{"compound": "orthorhombic potassium gadolinium copper selenide KGd₂CuSe₄", "space_group": "Cmcm", "method": "r2SCAN+rVV10", "m*_DOS (electrons) [m₀]": 1.1, "effective density of states in the conduction band at room temperature [per cm³]": 3e+19, "energy distance to the next-lowest conduction band with the same spin orientation [eV]": 0.00, "m_h* [m₀]": 0.82, "hole DOS mass m_dh [m₀]": 1.1, "effective density of states in the valence band at room temperature [per cm³]": 2.9e+19}
{"compound": "V2Fe3Ge2", "space_group": "R3m", "method": "r²SCAN", "m*_DOS (electrons) [m₀]": 1.3, "effective density of states in the conduction band at room temperature [per cm³]": 3.6e+19, "gap to the next-higher conduction band [eV]": 0.53, "m_h* [m₀]": 1.6, "hole DOS mass m_dh [m₀]": 4.2, "effective density of states in the valence band at room temperature [per cm³]": 2.2e+20}
{"compound": "monoclinic Ca₂B₅O₉Cl·H₂O", "space_group": "Cc", "method": "r²SCAN", "m*_DOS (electrons) [m₀]": 0.56, "effective density of states in the conduction band at room temperature [per cm³]": 1.1e+19, "gap to the next-higher conduction band [eV]": 0.61, "m_h* [m₀]": 10, "hole DOS mass m_dh [m₀]": 12, "effective density of states in the valence band at room temperature [per cm³]": 1e+21}
{"compound": "trigonal ordered Rb₀.₅K₀.₅ZnAs₀.₅P₀.₅", "space_group": "P3m1", "method": "r2SCAN+rVV10", "m*_DOS (electrons) [m₀]": 0.15, "effective density of states in the conduction band at room temperature [per cm³]": 1.4e+18, "gap to the next-higher conduction band [eV]": 0.66, "m_h* [m₀]": 0.43, "hole DOS mass m_dh [m₀]": 1.5, "effective density of states in the valence band at room temperature [per cm³]": 4.7e+19}